DFT results

Within SevenNet-l3i5 (machine-learned potential), Au2Co2Mn2NNi2 [Fmmm] is found to have a unit cell volume (36 atoms) of 448.3 Å³ and a volume per atom of 12.45 Å³.
PbRb2S4Th [P2/m] was studied in MACE-MPA-0+D3(BJ) (machine-learned potential), where its unit cell volume (Z = 1) equals 237.9 Å³.
Within r2SCAN+U+rVV10, Br8CeFe2 [C2/m] is found to have a unit cell volume (22 atoms) of 701.8 Å³.
Cr7N [P-1] was studied in DFT-r2SCAN, where its volume of the unit cell (Z = 1) equals 99.36 Å³.
chalcopyrite In0.5Ga0.5P [I-42d] was studied in DFT-HSE06, where its cell volume equals 366.1 Å³, its number of atoms in the cell equals 16 and its volume per atom equals 22.88 Å³.
La2Zr2O7 [Fd-3m] was studied in PET-OMat-S (machine-learned potential), where its unit cell volume equals 1280 Å³, its number of atoms in the cell equals 88 and its volume per atom equals 14.54 Å³.
Ac3La [Pm-3m] was studied in DFT-PBEsol, where its conventional cell volume (Z = 1) equals 160.6 Å³ and its volume per atom equals 40.15 Å³.
Bi26LaMnS3Se18 [R3] was studied in r2SCAN+rVV10, where its unit cell volume (hexagonal axes) equals 4464 Å³, its number of formula units Z equals 3 and its volume per atom equals 30.37 Å³.
Co2FeMnNi4 [Pmm2] was studied in DFT-PBE, where its cell volume equals 89.77 Å³ and its number of atoms in the cell equals 8.
Within DFT-PBEsol, Hf2CO [R3m] is found to have a volume of the conventional unit cell (hexagonal axes, 12 atoms) of 179.6 Å³ and a volume per atom of 14.97 Å³.
TiSiO4 [Cmmm] was studied in DFT-PBEsol, where its unit-cell volume (Z = 2) equals 110.1 Å³.
Within r2SCAN+D3(BJ), C2H6Zn [P21/c] (remark: doubtful: two programs disagree under rVV10) is found to have a cell volume (Z = 4) of 333.2 Å³ and a volume per atom of 9.257 Å³.
CdHg2Se3 [P3m1] was studied in DFT (LDA), where its cell volume V equals 171.0 Å³, its number of formula units Z equals 1 and its volume per atom equals 28.49 Å³.
CGeSiSn [P3m1] was studied in DFT-PBE, where its cell volume (Z = 1) equals 76.03 Å³.
TlO [I4/mmm] was studied in BEEF-vdW, where its unit cell volume equals 175.9 Å³ and its number of atoms in the cell equals 8.
Within r2SCAN+D3(BJ), SiSe2 (silicon diselenide) [P63/mmc] (remark: doubtful: it relaxed to a cell whose proportions differ from the given one's by over 8%) is found to have a volume of the unit cell (6 atoms) of 126.1 Å³ and a volume per atom of 21.02 Å³.
CdSe3TeZn3 [R3m] was studied in DFT-r2SCAN, where its cell volume (hexagonal axes, 24 atoms) equals 614.8 Å³.
AuS2Sc [R-3m] was studied in DFT-r2SCAN, where its volume of the unit cell (hexagonal axes, Z = 3) equals 273.6 Å³.
Within DFT-r2SCAN, Hf9N22Zr12 [P-3m1] is found to have a unit cell volume (Z = 1) of 515.6 Å³.
Within r2SCAN+rVV10, CsCaPO4 [I-4] is found to have a volume of the unit cell of 301.3 Å³, a number of formula units Z of 2 and a volume per atom of 21.52 Å³.
B2CoO6Pb [R-3] was studied in PET-OMat-S (machine-learned potential), where its unit cell volume (hexagonal axes, 30 atoms) equals 318.3 Å³.
Within DFT-PBE, Cd5Be3Te8 [Cm] is found to have a unit cell volume of 978.7 Å³, a number of atoms in the cell of 32 and a volume per atom of 30.58 Å³.
Within r2SCAN+D3(BJ), Mo3S6Te2V [Pm] is found to have a unit-cell volume of 238.4 Å³ and a number of formula units Z of 1.
BiTaO4 (bismuth tantalate) [Pnc2] was studied in r2SCANh, where its unit cell volume (12 atoms) equals 163.4 Å³ and its volume per atom equals 13.62 Å³.